compound	space group	method	remark	net magnetic moment [μB per formula unit]
MnCoPdNi	Pmmm	LDA	another spin order may be lower	5.54